Sr2YInTe5 (Cmc21) by r2SCAN+rVV10 => effective mass of holes in the b direction 0.76 m0, hole effective mass along a 1.1 m0, effective mass of holes in the c direction 2.3 m0
NbSc3O (No. 221) by DFT-HSE06 => N(E) within ~0.2 eV of E_F 0.801 states/eV per atom
La4NaSe5 (No. 87) by r2SCAN+rVV10 => real part of the dielectric function at 633 nm 2.3, imaginary permittivity ε″ at 633 nm 2.1
Al2Rh2Co2MnTi (No. 115) by r2SCAN+SOC => magnetocrystalline anisotropy K 0.10 MJ/m³, magnetocrystalline energy 0.022 meV per magnetic atom, anisotropy field B_a 0.46 T, magnetic hardness parameter κ 0.64, theoretical (BH)_max 63 kJ/m³, total spin magnetisation (μ₀M_spin) 0.56 T
NbLi7O6 (No. 146) by DFT-r2SCAN => hole Fröhlich mass 2.4 m0, Fröhlich effective mass for electrons 4.4 m0
zircon lutetium orthovanadate, electrons in the conduction band by r2SCAN+SOC => peak τ-scaled power factor σS²/τ at 300 K 4.5 ×10¹⁰ W/(m K² s), peak τ-scaled power factor σS²/τ at 600 K 12 ×10¹⁰ W/(m K² s), peak τ-scaled power factor σS²/τ at 900 K 20 ×10¹⁰ W/(m K² s)
IrCeI (No. 164) by r2SCAN+rVV10 => highest spin moment in any atom-centred sphere 0.99 Bohr magnetons
Ga3ZnZr3Ge2 (No. 189) by DFT-PBEsol => N(E) within ~0.2 eV of E_F 0.535 states/eV per atom, C11 132.2 GPa, C12 132.8 GPa, C13 85.39 GPa, C33 189.2 GPa, C44 43.61 GPa
TiLaN2 (No. 59) by DFT-r2SCAN => n(N 2p) per atom summed over filled states 4.0, nitrogen 2p band centre (filled states only, Fermi level at zero) -4.07 eV
CrAuGeS3 (No. 63) by DFT-HSE06 => computed E_g^dir 1.17 eV
spinel MgV2O4 (Fd-3m) by r2SCAN-L (remark: not the ground state) => net spin moment 0.57 μ_B/atom
La2Pd5Sn3 (Ibam) by DFT-r2SCAN => average partial charge on lanthanum by Bader partitioning 1.64 e, average partial charge on palladium by Bader partitioning -0.78 e, average partial charge on tin by Bader partitioning 0.21 e
MnSiB2O6 (No. 148) by r2SCAN+U => zz component of the Mn electric-field-gradient tensor in its principal axis system -2.56 ×10²¹ V/m², η of the EFG at Mn 0.00, Mn quadrupolar coupling constant C_Q (absolute value) 20.4 MHz, highest Mn NQR frequency 6.13 MHz, zz component of the Si electric-field-gradient tensor in its principal axis system 0.065 ×10²¹ V/m², η of the EFG at Si 0.03
Sc(HPO4)(H2PO4)·H2O (No. 14) by DFT-r2SCAN => electron effective mass at 5° from the a axis 6.0 m0, effective electron mass in the b direction 14 m0, m_e* (5° from c*) 21 m0
PtP2S6 (No. 5), electrons in the conduction band by HSE06+SOC => peak τ-scaled power factor σS²/τ at 300 K 18 ×10¹⁰ W/(m K² s), peak τ-scaled power factor σS²/τ at 600 K 32 ×10¹⁰ W/(m K² s), peak τ-scaled power factor σS²/τ at 900 K 35 ×10¹⁰ W/(m K² s)
TaTi15N16S8 (No. 156) by DFT-r2SCAN => average volume per atom 12.1 Å³ per atom
Ba2GaBiSb (Pmmn) by r2SCAN+rVV10 => antimony 5p band centre (filled states only, Fermi level at zero) -1.95 eV
H2Te (P21/m) by r2SCAN+rVV10 => ΔE_f 0.06 eV/atom
orthorhombic kappa-gallium oxide by DFT-r2SCAN => powder d_eff 0.24 pm/V, maximum second-order NLO coefficient d for co-polarized fundamental and SH waves 0.41 pm/V, Miller δ 0.010 pm/V
TiTa4Cr5 (P4/mmm) by HSE12s => N(E) within ~0.2 eV of E_F 0.988 states/eV per atom
AuFe4Ti (No. 216) by DFT-r2SCAN => reflectivity for light of wavelength 450 nm 55 %, reflectivity for light of wavelength 550 nm 59 %, reflectivity for light of wavelength 633 nm 61 %, reflectivity for light of wavelength 650 nm 62 %
AgTe2Se3 (No. 139) by r2SCAN+rVV10 => first-neighbor distance r(Ag–Se) 2.67 Å, first-neighbor distance r(Te–Se) 2.80 Å
BiIn4Au3Sr2 (No. 115) by DFT-r2SCAN => PDOS(E_F) of strontium 4d orbitals per eV per atom of Sr 0.36, PDOS(E_F) of gold 5d orbitals per eV per atom of Au 0.066, PDOS(E_F) of indium 5s orbitals per eV per atom of In 0.041, PDOS(E_F) of indium 5p orbitals per eV per atom of In 0.38, PDOS(E_F) of bismuth 6s orbitals per eV per atom of Bi 0.023, PDOS(E_F) of bismuth 6p orbitals per eV per atom of Bi 0.25
Th2N2Te (I4/mmm), at 300 K by DFT-r2SCAN => median free path of the heat carriers 20 nm, κ-weighted median phonon speed 2.2 km s⁻¹, median lifetime of heat-carrying phonons 12 ps
HgCuLi2Cl6 (No. 1) by DFT-HSE06 => maximum magnitude of the atomic-sphere moment μ(Cu) 0.65 Bohr magnetons
α-uranyl hydroxide by r2SCAN+rVV10 => compression modulus 66 GPa
orthorhombic perovskite RhNdO3 by DFT-HSE06 (remark: 4f levels left out) => computed E_g^dir 2.27 eV
NiWO4 (P2/c), +1.5% biaxial strain in the (010) plane by DFT-PBEsol (remark: not the ground state) => lowest zone-centre optic mode frequency (negative when imaginary) 94.32 1/cm
Al5NbZr6 (No. 10) by DFT-r2SCAN => optical absorption per unit volume of a small spherical particle in water between 400 and 700 nm 13 μm²/μm³, optical absorption per unit volume of a small spherical particle in water between 700 and 1350 nm 4.0 μm²/μm³
CaOBr (No. 12), neutral vacant Ca site, 24-atom cell by rVV10 => computed largest eigenvalue gap in the neighborhood of the Fermi level 2.522 eV, computed ε(lowest unoccupied) − ε(highest occupied) 0.016 eV
NiYbGe (No. 62) by DFT-r2SCAN => resistivity–mean free path product along the worst axis 25.1 ×10⁻¹⁶ Ω m²
InZnY4O (No. 63) by DFT-r2SCAN => density of states at the Fermi level 0.45 per eV per atom